With DFT-r2SCAN, we obtain for the 121Sb Mössbauer spectrum of Ir3NiLa2Sb4 (P-4m2, no. 115) a ⟨δ⟩ relative to InSb of 2.22 mm/s.
Calculations on the 121Sb Mössbauer spectrum of Pd5Sr2Sb3 (Ibam, no. 72) with DFT-r2SCAN yield a ⟨δ⟩ relative to InSb of 1.23 mm/s.